Simulation summary

Q: What does r2SCAN give for NaCaSiO3(OH) in P21 (remark: signs depend on the cell's orientation)?
A: The second-order nonlinear coefficient d23 is -0.31 pm/V, the second-order nonlinear coefficient d16 is -0.24 pm/V, the second-order nonlinear coefficient d22 is 0.14 pm/V and the second-order nonlinear coefficient d14 is -0.09 pm/V.